Simulation summary

CaNRh (P42/mmc); r²SCAN (remark: metallic, and in good metals electrons carry most of the heat); bulk over shear modulus: 2.04; longitudinal sound speed: 5.78 km/s; transverse sound speed: 3.15 km/s; mean sound speed: 3.51 km/s; Debye temperature: 413 K; minimum lattice thermal conductivity: 1.1 W/(m K)
MgV4Ru5 (P4/mmm); r²SCAN (remark: metallic, and in good metals electrons carry most of the heat); bulk over shear modulus: 2.00; longitudinal sound speed: 6.30 km/s; transverse sound speed: 3.46 km/s; mean sound speed: 3.85 km/s; Debye temperature: 479 K; minimum lattice thermal conductivity: 1.3 W/(m K)
Ba3IrNaO6 (R-3c); r²SCAN; bulk over shear modulus: 2.12; longitudinal sound speed: 4.74 km/s; transverse sound speed: 2.55 km/s; mean sound speed: 2.85 km/s; Debye temperature: 336 K; minimum lattice thermal conductivity: 0.86 W/(m K)
AlMnZr (Amm2); r²SCAN (remark: metallic, and in good metals electrons carry most of the heat); bulk over shear modulus: 1.18; longitudinal sound speed: 6.13 km/s; transverse sound speed: 3.87 km/s; mean sound speed: 4.25 km/s; Debye temperature: 490 K; minimum lattice thermal conductivity: 1.2 W/(m K)